Computed values

PBEsol run on Ti2WPt [Fm-3m, #225] finished: cell volume (Z = 4) = 241.8 Å³, volume per atom = 15.11 Å³
PBEsol run on Hf3Zr3Zn2O2 [Cm] finished: cell volume = 323.4 Å³, number of atoms in the cell = 20
PBEsol run on TaTi3C2Si2 [Pmm2, #25] finished: cell volume = 108.0 Å³, number of formula units Z = 1
PET-OMat-S (machine-learned potential) run on CuPt-ordered In0.5Al0.5P finished: cell volume (hexagonal axes, 12 atoms) = 282.0 Å³
PET-OMat-S (machine-learned potential) run on Cu2PbO2 [C2/c, #15] finished: cell volume = 310.3 Å³, number of formula units Z = 4
r2SCAN+D4 run on ZrSe5 [Cmcm] finished: cell volume = 639.8 Å³, number of formula units Z = 4, volume per atom = 26.66 Å³
HSE06 run on SrPbCdO2Br2 [Cm, #8] finished: cell volume = 329.1 Å³, number of formula units Z = 2, volume per atom = 23.51 Å³
PET-OMat-S (machine-learned potential) run on Ti4NbN5 [I4/m] finished: cell volume = 198.4 Å³, number of atoms in the cell = 20
Stillinger-Weber (force field) run on ordered ZnS0.5Se0.5 [P3m1, #156] finished: cell volume = 85.70 Å³, number of atoms in the cell = 4
vdW-DF2 run on Au2AlGaS4 [I222] finished: cell volume = 394.4 Å³, number of atoms in the cell = 16
r2SCAN+D4 run on InAlGa2As4 [Amm2] finished: cell volume = 382.3 Å³, number of atoms in the cell = 16, volume per atom = 23.90 Å³
r2SCAN run on La2CF [R-3m] finished: cell volume (hexagonal axes) = 235.2 Å³, number of atoms in the cell = 12, volume per atom = 19.60 Å³
PBEsol run on InAlAsSb [R3m] finished: cell volume (hexagonal axes) = 341.7 Å³, number of formula units Z = 3
HSE06 run on B1 YN finished: cell volume (8 atoms) = 116.0 Å³, volume per atom = 14.51 Å³
MACE-MPA-0 (machine-learned potential) run on Pb4Hf3O10 [I4/mmm] finished: cell volume = 509.4 Å³, number of atoms in the cell = 34
PBEsol run on TiWN2 [P4/mmm] finished: cell volume = 38.51 Å³, number of formula units Z = 1, volume per atom = 9.626 Å³